{"compound": "hexagonal Mg5Li", "space_group": "P-62m, #189", "system": "in the unit cell of Mg5Zn", "method": "DFT-HSE06", "theoretical band gap [eV]": 0.00}